DFT results

Task: estimate the PET-OMat-S (machine-learned potential) result for CoNiCu (space group P3m1) (-0.75% (10-10) biaxial strain).
Answer: energy relative to the unstrained cell 1.205 meV/atom and mean in-plane stress, positive in tension -2.337 GPa

Task: estimate the MACE-MPA-0 (machine-learned potential) result for In2SeS (space group Pmn21) (+0.8% biaxial strain in the (001) plane).
Answer: energy relative to the unstrained cell 0.411 meV/atom and mean in-plane stress, positive in tension 0.294 GPa

Task: estimate the MACE-MPA-0 (machine-learned potential) result for lead zirconate titanate 50/50 (space group I4/m) (+2.4% (001) biaxial strain).
Answer: energy relative to the unstrained cell 11.85 meV/atom and mean in-plane stress, positive in tension 5.678 GPa

Q: What does LDA give for O3-sodium cobalt oxide (-0.5% (0001) biaxial strain)?
A: The energy relative to the unstrained cell is 0.573 meV/atom and the mean in-plane stress, positive in tension is -2.076 GPa.

Q: What does PBE give for ReO3-type tungstic oxide (+3% strain along [111], no Poisson relaxation)?
A: The energy relative to the unstrained cell is 12.44 meV/atom and the uniaxial stress, positive in tension is 9.384 GPa.

Task: estimate the r2SCAN result for NaNCO (space group R3m) (-1.2% biaxial strain in the (0001) plane).
Answer: energy relative to the unstrained cell 0.792 meV/atom and mean in-plane stress, positive in tension -0.569 GPa

Task: estimate the PBEsol result for MgHgS2 (space group P-4m2) (-2% (001) biaxial strain).
Answer: energy relative to the unstrained cell 2.922 meV/atom and mean in-plane stress, positive in tension -0.977 GPa

Task: estimate the r2SCAN result for rock-salt NaCl (space group Fm-3m) (under biaxial strain of +1.5% in the (001) plane, other dimensions fixed).
Answer: energy relative to the unstrained cell 1.198 meV/atom and mean in-plane stress, positive in tension 1.005 GPa